Simulation summary

With r2SCAN+rVV10, we obtain for glassy GeSbTeS (atomic ratio Ge:Sb:Te:S = 5:27:56:12) (remark: a learned potential made the glass) a specific mass of 5.48 g cm⁻³.
Calculations on NpPbLiCl6 (space group #163) with r2SCAN+rVV10 yield an E_form of -2.01 eV atom⁻¹.
With r²SCAN, we obtain for AgOF (space group #2) a Pugh ratio (K/G) of 5.76, a longitudinal wave speed c_L of 2.66 km s⁻¹, a transverse wave speed c_T of 1.00 km s⁻¹, an average speed of sound of 1.13 km s⁻¹, a θ_Debye of 137 K and a κ_min of 0.43 W/m-K.
With r²SCAN, we obtain for Sc2Rh2Ga3Al (space group Cm) an abs. cross section per particle volume (small sphere in water, 400–700 nm) of 18 μm²/μm³ and an abs. cross section per particle volume (small sphere in water, 700–1350 nm) of 6.0 μm²/μm³.
Calculations on RuLa3Ca (space group #221) with r²SCAN yield a reflectivity at 450 nm of 47 %, a reflectivity at 550 nm of 51 %, a reflectivity at 633 nm of 48 % and a reflectivity at 650 nm of 49 %.
Calculations on Sn4PdIr (space group #123) with r²SCAN yield an interband contribution to ε_2 at 0.5 eV of 50, an interband contribution to ε_2 at 0.75 eV of 27, an interband contribution to ε_2 at 1 eV of 21, an interband contribution to ε_2 at 1.25 eV of 22, an interband contribution to ε_2 at 1.5 eV of 21 and an interband contribution to ε_2 at 2 eV of 22.
With r²SCAN, we obtain for calcium gallate (CaGa2O4) (space group #14) an E_form of -2.45 eV atom⁻¹.
With r2SCAN+rVV10, we obtain for Pb4Li3CsCl12 (space group #204) a convex hull distance ΔE_hull of 89 meV per atom, a cohesive energy E_c of 3.36 eV atom⁻¹, a volumetric mass density of 4.12 g cm⁻³ and a formation energy with SOC of -1.609 eV atom⁻¹.
Calculations on Cr5Sr5O14 (space group #166) with r2SCAN+U yield a per-atom electron population of the occupied Cr(3d) states of 4.1, a mean energy of the filled chromium 3d states measured from the Fermi level of -3.31 eV, a per-atom electron population of the occupied O(2p) states of 5.1 and a mean energy of the filled oxygen 2p states measured from the Fermi level of -3.65 eV.
Calculations on ZnMg4O5 (space group #12) (at a temperature of 300 K) with r²SCAN yield a cubic force at classical thermal amplitudes (% of harmonic) of 14, a four-phonon scattering as a percentage of all scattering of heat-carrying phonons of 8 and a percentage of κ_lat carried by phonon coherences of 5.
Calculations on Zr2HfCa3N6 (space group #12) with r²SCAN yield a mean Ca Bader volume of 11.6 Å3, a mean Hf Bader volume of 10.8 Å3, a mean Zr Bader volume of 10.9 Å3 and a mean N Bader volume of 15.1 Å3.
With HISS, we obtain for CsCl-type CdNd (remark: doubtful: the run may have ended in a false, metastable or unconverged electronic or spin state) a mean atomic volume of 33.0 A^3/atom.
With r2SCAN+rVV10, we obtain for USc2Tl2Te6 (space group #12) a d_NN(Sc–Te) of 2.94 Å, a d_NN(U–Te) of 3.05 Å and a d_NN(Tl–Te) of 3.39 Å.
Calculations on Pd4CaGe2 (space group #136) with r²SCAN yield a Ca-site V_zz of 1.45 ×10²¹ V/m², a η_Q(Ca) of 0.67, an absolute value of the nuclear quadrupole coupling constant of calcium of 1.44 MHz, a highest zero-field quadrupole resonance frequency of the Ca nuclei of 0.293 MHz, a Pd-site V_zz of -4.65 ×10²¹ V/m² and a η_Q(Pd) of 0.09.
With GGA-PBEsol, we obtain for MoLuO4Br (space group #2) (+1.6% strain along [001], no Poisson relaxation) (remark: without LO-TO splitting) a maximum zone-center phonon frequency (no LO-TO splitting) of 938 cm⁻¹.
With r2SCAN + SOC, we obtain for Zn4InGaO7 (space group P63/mmc) an undoped a-axis Seebeck coefficient at 900 K of -649 μV K⁻¹.